Simulation summary

PtNi3Ge4 [Pm] | GGA-PBE | theoretical bandgap energy: 0.00 eV